Crystal	Symmetry	System	Theory	Remark	Result
baddeleyite-type HfO2	-	C–Sn complex (C_O–Sn_Hf)	HSE06	-	transition level above valence band (+4/+2) 2.47 eV; transition level below conduction band (+4/+2) 3.21 eV; transition level above valence band (+2/-2) 3.01 eV; transition level below conduction band (+2/-2) 2.67 eV
wurtzite-stannite Cu2MgSiS4	-	N at the S position (N_S), site 2a at 0 0.7 0.34	r²SCAN with HSE06 band edges	further charges may be stable	transition level above valence band (0/-1) 0.77 eV; transition level below conduction band (0/-1) 2.30 eV
CdZn2Te3	Cc, no. 9	H interstitial (H_i)	r²SCAN+rVV10 with HSE06 band edges	-	transition level above valence band (+1/-1) 1.03 eV; transition level below conduction band (+1/-1) 0.99 eV
chalcopyrite BeSiAs2	I-42d, no. 122	P at the Si position (P_Si)	HSE06	-	transition level above valence band (+1/0) 1.37 eV; transition level below conduction band (+1/0) 0.28 eV